{"compound": "rocksalt PbSe", "space_group": "Fm-3m", "method": "r2SCAN+SOC", "remark": "The undoped crystal's own electrons and holes change the coefficient by 10 μV/K or more up to 10¹⁸ per cm³ at 300 K, up to 10¹⁹ at 600 K and up to 10²⁰ at 900 K, and the second set's often at heavier doping and lower temperature too. Those values hang on the gap, and on giving electrons and holes the same relaxation time. r2SCAN usually makes a gap too narrow. HSE06 gives these bands a gap of 0.14 eV", "undoped Seebeck coefficient with scattering by density of states (300 K) [μV/K]": -10, "undoped Seebeck coefficient with scattering by density of states (600 K) [μV/K]": -14, "undoped Seebeck coefficient with scattering by density of states (900 K) [μV/K]": -20}